First-principles data

ordered Ga0.5Al0.5Sb in P-4m2, #115
functional: PBE
unit cell volume: 120.1 Å³
number of atoms in the cell: 4
volume per atom: 30.02 Å³